DFT results

When CaMg3In2 (space group C2/m, #12) is calculated with DFT (r2SCAN), the unit cell volume (24 atoms) is 603.1 Å³.
When Cd3Sn5O8 (space group P4mm) is calculated with PBE+D3(BJ), the unit cell volume is 281.4 Å³, the number of formula units Z is 1 and the volume per atom is 17.59 Å³.
We ran MACE-MPA-0 (machine-learned potential) on Sr2HfTiO6 (space group I4/m) and found that its unit cell volume is 261.7 Å³ and its number of formula units Z is 2.
We ran PBEsol+U on zincblende ZnS (space group F-43m, #216) and found that its unit cell volume is 147.1 Å³ and its number of atoms in the cell is 8.
When MoPt2 (space group I4/mmm, #139) is calculated with PET-OMAD-S (machine-learned potential), the unit cell volume is 91.52 Å³ and the number of formula units Z is 2.
When SrHgF3 (space group P-3m1, #164) is calculated with DFT (r2SCAN), the unit cell volume (Z = 2) is 179.6 Å³.
When (AsH2Cl)(PH2Cl) (space group P1, #1) is calculated with r²SCAN+D4, the unit cell volume is 278.6 Å³ and the number of atoms in the cell is 16.
When WZr3C4 (space group Amm2) is calculated with TM, the unit cell volume is 244.4 Å³ and the number of atoms in the cell is 16.
We ran DFT-PBE on C14 Laves phase YRe2 and found that its unit cell volume (12 atoms) is 225.1 Å³.
When Na3ScBr6 (space group Fm-3m, #225) is calculated with r²SCAN+rVV10, the unit cell volume is 1253 Å³ and the number of atoms in the cell is 40.
We ran PET-OMAD-S (machine-learned potential) on PbHg2SeTe2 (space group Imm2) and found that its unit cell volume (12 atoms) is 431.8 Å³.
We ran DFT (r2SCAN) on SrCa6Pd3O12 (space group P2/c, #13) and found that its unit cell volume (Z = 2) is 566.3 Å³.
When Sr2PbTeO6 (space group C2/m) is calculated with DFT (r2SCAN), the unit cell volume (Z = 2) is 305.2 Å³.
We ran DFT (r2SCAN) on Ta4MoFe (space group Cmmm, #65) and found that its unit cell volume (12 atoms) is 196.8 Å³.
We ran r²SCAN+rVV10 on AuCoF6 (space group P-1, #2) and found that its unit cell volume (Z = 1) is 104.1 Å³.
When NaInS (space group Cmcm, #63) is calculated with DFT (r2SCAN), the unit cell volume is 300.8 Å³, the number of atoms in the cell is 12 and the volume per atom is 25.07 Å³.
We ran DFT (r2SCAN) on RbMo3Se3 (space group P63/m, #176) and found that its unit cell volume (14 atoms) is 345.7 Å³ and its volume per atom is 24.70 Å³.
When LaTi3 (space group P-6m2) is calculated with HSEsol, the unit cell volume is 80.35 Å³ and the number of formula units Z is 1.
We ran PET-OMAD-S (machine-learned potential) on Cu6Hf2TaAs6 (space group P-31m, #162) and found that its unit cell volume (Z = 1) is 245.1 Å³.
We ran DFT-PBEsol on ZrNiGe2Si2 (space group C2, #5) and found that its unit cell volume is 185.0 Å³ and its number of atoms in the cell is 12.
When beta-TeO2 is calculated with DFT (r2SCAN), the unit cell volume is 385.7 Å³, the number of formula units Z is 8 and the volume per atom is 16.07 Å³.
When SrGa2Si2O8 (space group C2/c) is calculated with DFT (r2SCAN), the unit cell volume (104 atoms) is 1462 Å³.
When Pd5Pb2 (space group P4/mmm) is calculated with DFT (r2SCAN), the unit cell volume (7 atoms) is 128.2 Å³.
We ran optB88-vdW on Ir4Bi4TeSe3 (space group R3) and found that its unit cell volume (hexagonal axes) is 831.1 Å³ and its number of formula units Z is 3.